Simulation summary

HSE06 with r²SCAN's spin-orbit shift predicts that PbO on Cu2WS4 has a calculated lower sheet's gap of 2.48 eV and a calculated upper sheet's gap of 3.56 eV.
HSE06 with r²SCAN's spin-orbit shift predicts that PbI2 on SnS has a calculated lower sheet's gap of 2.13 eV and a calculated upper sheet's gap of 2.54 eV.
HSE06 with r²SCAN's spin-orbit shift gives a MoTeS/MoSeTe heterobilayer (remark: unreliable, as it has next to no gap) a calculated lower sheet's gap of 1.59 eV and a calculated upper sheet's gap of 1.49 eV.
HSE06 with r²SCAN's spin-orbit shift gives a tungsten disulfide/PtSeTe heterobilayer a calculated lower sheet's gap of 1.13 eV and a calculated upper sheet's gap of 2.04 eV.
HSE06 with r²SCAN's spin-orbit shift predicts that a HfSSe/MoSSe heterobilayer has a calculated lower sheet's gap of 1.94 eV and a calculated upper sheet's gap of 1.41 eV.
HSE06 with r²SCAN's spin-orbit shift predicts that a molybdenum diselenide/MoSi2N4 heterobilayer has a calculated lower sheet's gap of 2.40 eV and a calculated upper sheet's gap of 1.79 eV.
HSE06 with r²SCAN's spin-orbit shift predicts that a tin monoxide/antimonene heterobilayer has a calculated lower sheet's gap of 1.47 eV and a calculated upper sheet's gap of 3.96 eV.
HSE06 with r²SCAN's spin-orbit shift gives BiTeCl on MgAl2S4 a calculated lower sheet's gap of 3.02 eV and a calculated upper sheet's gap of 1.54 eV.
HSE06 with r²SCAN's spin-orbit shift predicts that a W0.5Mo0.5Te2/molybdenum ditelluride heterobilayer has a calculated lower sheet's gap of 1.37 eV and a calculated upper sheet's gap of 1.29 eV.
HSE06 with r²SCAN's spin-orbit shift gives SnS2 on In2Se3-oct a calculated lower sheet's gap of 1.504 eV and a calculated upper sheet's gap of 2.457 eV.
HSE06 with r²SCAN's spin-orbit shift gives a scandium oxybromide/tungsten disulfide heterobilayer a calculated lower sheet's gap of 2.04 eV and a calculated upper sheet's gap of 4.83 eV.
HSE06 with r²SCAN's spin-orbit shift predicts that a tungsten ditelluride/WSTe heterobilayer has a calculated lower sheet's gap of 1.65 eV and a calculated upper sheet's gap of 1.14 eV.
HSE06 with r²SCAN's spin-orbit shift predicts that WS2 on HfS2 has a calculated lower sheet's gap of 2.01 eV and a calculated upper sheet's gap of 2.04 eV.
HSE06 with r²SCAN's spin-orbit shift gives a zirconium nitride iodide/In2Se3-up heterobilayer (remark: unreliable, as it has next to no gap) a calculated lower sheet's gap of 1.504 eV and a calculated upper sheet's gap of 1.168 eV.
HSE06 with r²SCAN's spin-orbit shift predicts that a HfSSe/In2Se3-tet heterobilayer has a calculated lower sheet's gap of 1.50 eV and a calculated upper sheet's gap of 1.41 eV.
HSE06 with r²SCAN's spin-orbit shift gives Mo0.5W0.5S2 on PtS2 a calculated lower sheet's gap of 2.621 eV and a calculated upper sheet's gap of 2.051 eV.